Computed values

When Zr$_{2}$V$_{2}$CN$_{3}$ in Cmmm is calculated with optPBE-vdW, the DOS near E$_{F}$ (about ±0.2 eV) is 0.565 states/eV per atom.
We ran WC on Ru$_{3}$Si in Fm$\bar{3}$m and found that its DOS near E$_{F}$ (about ±0.2 eV) is 1.339 states/eV per atom, its average electron speed at the Fermi level is 2.449 10⁵ m/s, its spin polarization near E$_{F}$ is 7.21 % and its largest atomic spin magnetic moment is 0.922 Bohr magnetons.
We ran GGA-PBEsol on ZrCo2Sb2 in P-3m1 and found that its DOS near E$_{F}$ (about ±0.2 eV) is 0.772 states/eV per atom.
When Ca$_{2}$GaSi(010) surface in Amm2 (8.8 Å slab) is calculated with r²SCAN, the DOS near E$_{F}$ (about ±0.2 eV) is 0.404 states/eV per atom.
When LaYGaSn in Amm2 (in the unit cell of LaYGaAl) is calculated with GGA-PBEsol, the DOS near E$_{F}$ (about ±0.2 eV) is 0.842 states/eV per atom, the average electron speed at the Fermi level is 2.603 10⁵ m/s, the free-carrier plasma energy averaged over all directions is 2.911 eV and the product of resistivity and electron mean free path, averaged over directions is 18.82 10⁻¹⁶ Ω m².
When η-Ti3N2 in R-3m (at 4.5 GPa) is calculated with rMS-RPBEl, the DOS near E$_{F}$ (about ±0.2 eV) is 0.388 states/eV per atom.
When Ta$_{3}$Ru$_{4}$Zn in R$\bar{3}$m (in the unit cell of V$_{3}$Ru$_{4}$Zn) is calculated with r2SCAN+SOC, the DOS near E$_{F}$ (about ±0.2 eV) is 0.270 states/eV per atom.
When Mg$_{7}$In in P$\bar{6}$m2 is calculated with PBEsol+D3, the DOS near E$_{F}$ (about ±0.2 eV) is 0.409 states/eV per atom.